{"formula": "MgCaF4", "case": "thin film exposing the (001) face, thickness ≈ 8 Å, indices referred to the ordered cell, H substituted for the outermost F", "xc": "PBEsol", "distance between the outermost atomic planes [Å]": 7.034, "minimum distance d_min from a substitution site to any atom in the rest of the slab [Å]": 1.863}